| Compound | Symmetry | Functional | Magnetic moment [Bohr magnetons per atom] |
|---|---|---|---|
| Ca₃Ga(BO₃)₃ | R3̄ | r2SCAN | 0.00 |
| SrMoF₆ | C2/m | r2SCAN+U | 0.00 |
| wurtzite MnSe | - | r2SCAN | 0.00 |
| Sc₅Zr₃ | Pmm2 | r2SCAN | 0.00 |